Computed values

r2SCAN predicts that V3PdAg (space group I4mm) has a modulus of rigidity (G) of 48.2 GPa, an E-modulus of 129 GPa, a Poisson's ratio ν of 0.34, a theoretical density of 8.32 g/cm³, a B of 138 GPa and a universal anisotropy index A^U of 1.3.